| formula | symmetry | functional | remark | result |
|---|---|---|---|---|
| Sc$_{3}$InSe$_{3}$S$_{3}$ | R3 | HSE06 | - | conventional cell volume (hexagonal axes) 689.4 Å³; number of formula units Z 3 |
| Ba5Ir4As4Br2F4 | I4/mmm | r²SCAN+rVV10 | - | unit cell volume 823.5 Å³; number of formula units Z 2 |
| Ca2SF2 | P-3m1 | PBEsol | - | unit-cell volume (5 atoms) 84.73 Å³ |
| Ca$_{2}$CoPtN | P4/mmm | mBEEF | - | volume of the unit cell 88.00 Å³; number of atoms in the cell 5 |
| MnSn | C2/m | r²SCAN | - | unit cell volume 318.6 Å³; number of atoms in the cell 16; volume per atom 19.91 Å³ |
| MgTiRh$_{4}$Zn$_{2}$ | P4/mmm | LDA | - | unit cell volume 106.9 Å³; number of atoms in the cell 8 |
| ScReC$_{2}$ | P6$_{3}$/mmc | PBEsol | - | conventional cell volume (Z = 2) 84.62 Å³ |
| CaLaAuIn | F-43m | PBEsol | - | unit cell volume 423.4 Å³; number of formula units Z 4; volume per atom 26.46 Å³ |
| MgCdTi$_{2}$O$_{6}$ | R3 | r²SCAN | - | cell volume V (hexagonal axes) 329.1 Å³; number of formula units Z 3; volume per atom 10.97 Å³ |
| Sc$_{3}$Ru$_{2}$PdIn$_{3}$ | P-62m | r²SCAN | - | unit cell volume 170.1 Å³; number of atoms in the cell 9 |
| Li$_{3}$Fe$_{3}$TiO$_{8}$ | R-3m | r²SCAN+U | - | cell volume (hexagonal axes, 45 atoms) 444.1 Å³ |
| sigma-Ni$_{2}$P$_{2}$O$_{7}$ | - | PBEsol | not the ground state | unit-cell volume 224.6 Å³; number of atoms in the cell 22 |
| LiBaP | P6$_{3}$/mmc | r²SCAN | - | unit-cell volume 154.2 Å³; number of formula units Z 2; volume per atom 25.70 Å³ |
| TiTaCo2Al8 | Imm2 | PBEsol | - | cell volume 342.4 Å³; number of atoms in the cell 24 |
| half-Heusler MnPtSb | - | r²SCAN | - | volume of the unit cell (Z = 4) 239.8 Å³ |
| ordered Ba$_{0.5}$Sr$_{0.25}$Ca$_{0.25}$TiO$_{3}$ | I4/mmm | rigid-ion Morse (force field) | - | volume of the conventional unit cell (40 atoms) 491.3 Å³; volume per atom 12.28 Å³ |
| CmSi$_{2}$ | I4$_{1}$/amd | PBEsol | - | unit cell volume (12 atoms) 220.3 Å³ |
| Pb$_{4}$Cd$_{4}$S$_{7}$Se | Cm | PBEsol | - | unit cell volume 905.4 Å³; number of formula units Z 2 |
| BaSnO$_{3}$ | Cmcm | HSE06 | - | unit cell volume 876.1 Å³; number of atoms in the cell 60 |
| CuAu-type In$_{0.5}$Ga$_{0.5}$As | - | MACE-MPA-0 (machine-learned potential) | - | unit cell volume 107.1 Å³; number of atoms in the cell 4 |
| Ca4As2S | P3m1 | LDA | - | unit cell volume (7 atoms) 236.9 Å³; volume per atom 33.85 Å³ |
| Ir$_{2}$ZnSi$_{2}$ | P-3m1 | PBE | - | unit-cell volume (Z = 1) 75.93 Å³ |
| Hf$_{2}$Zr$_{3}$NbN$_{6}$ | P-62m | SevenNet-l3i5 (machine-learned potential) | - | cell volume V (Z = 1) 141.7 Å³ |
| AuZr2 | I4/mmm | revTPSS | - | unit cell volume 124.3 Å³; number of atoms in the cell 6; volume per atom 20.71 Å³ |
| wurtzite BeTe | P63mc | PBE | - | conventional cell volume 91.03 Å³; number of formula units Z 2 |
| VMo$_{12}$Si$_{23}$ | P1 | r²SCAN | - | conventional cell volume 482.4 Å³; number of formula units Z 1 |
| Ag$_{3}$BO$_{3}$-I | - | PBE | - | conventional cell volume (hexagonal axes, 21 atoms) 294.4 Å³ |
| FeCu2In4 | I4/mmm | PBEsol | not the ground state | conventional cell volume 247.2 Å³; number of atoms in the cell 14; volume per atom 17.66 Å³ |
| BaIn$_{2}$Te$_{4}$ | P4/nbm | r²SCAN+rVV10 | - | conventional cell volume (14 atoms) 524.3 Å³ |
| TaTe4 | P4/mcc | optB88-vdW | - | volume of the conventional unit cell 312.3 Å³; number of atoms in the cell 10 |
| NaCaN$_{4}$ | I4$_{1}$/amd | r²SCAN+rVV10 | - | volume of the unit cell 299.0 Å³; number of atoms in the cell 24; volume per atom 12.46 Å³ |
| HfGe2SiO8 | Pmmm | PBEsol | - | unit cell volume (Z = 1) 118.8 Å³; volume per atom 9.899 Å³ |